Computed values

Ag₃Te [P6₃/mmc]; r2SCAN; unit cell volume: 166.6 Å³; number of atoms in the cell: 8; volume per atom: 20.82 Å³
SrAuO₂ [C2/m]; r2SCAN; unit cell volume (Z = 4): 253.1 Å³